First-principles data

RbK2MnS4 (I-42m) by r2SCAN+rVV10 => energy above hull 144 meV/atom, cohesive energy 3.33 eV/atom, density 2.36 g/cm³
Li4MnGeO6 (C2) by r2SCAN+U => energy above hull 1 meV/atom, density 4.18 g/cm³
YNbO8Te2 (Cmce, orthorhombic) by r2SCAN => energy above hull 0.0 meV/atom, cohesive energy 5.43 eV/atom, density 5.60 g/cm³, formation energy with spin-orbit coupling -2.265 eV/atom
VCdBiO5 (Pna21, orthorhombic) by r2SCAN => energy above hull 0.0 meV/atom, cohesive energy 4.72 eV/atom, density 6.54 g/cm³, formation energy with spin-orbit coupling -1.881 eV/atom
HfBaSe3 (Cmcm, orthorhombic) by r2SCAN+rVV10 => energy above hull 100 meV/atom, cohesive energy 5.25 eV/atom, density 6.28 g/cm³, formation energy with spin-orbit coupling -1.841 eV/atom
6H-perovskite Ru2DyBa3O9 by r2SCAN (remark: 4f levels left out) => energy above hull 0.0 meV/atom, density 6.99 g/cm³, net moment without 4f moments 0.00 μB per formula unit
Tl2TcI2Cl4 (C2/m) by r2SCAN+rVV10 => energy above hull 6 meV/atom, cohesive energy 3.13 eV/atom, density 5.59 g/cm³, formation energy with spin-orbit coupling -0.924 eV/atom
Y3PoI7 (P3m1, trigonal) by r2SCAN+rVV10 => energy above hull 15 meV/atom, cohesive energy 3.90 eV/atom, density 5.02 g/cm³, formation energy with spin-orbit coupling -1.534 eV/atom
Ti2La6O5S8 (P21/m, monoclinic) by r2SCAN => energy above hull 3 meV/atom, cohesive energy 6.24 eV/atom, density 5.02 g/cm³
TlFrTe2 (I4/mcm, tetragonal) by r2SCAN+rVV10 => energy above hull 19 meV/atom, density 6.91 g/cm³, formation energy with spin-orbit coupling -0.656 eV/atom
La2Si2O7 (P1) by r2SCAN => energy above hull 18 meV/atom, cohesive energy 6.84 eV/atom, density 5.03 g/cm³ [observed: La2Si2O7 (type G (pseudo-orthorhombic, P21/n), P21/c): density = 4.71 g/cm³ (powder, X-ray density)]
BiBa2SbO6 (Fm-3m, cubic) by r2SCAN => energy above hull 7 meV/atom, cohesive energy 4.82 eV/atom, density 7.38 g/cm³, formation energy with spin-orbit coupling -2.172 eV/atom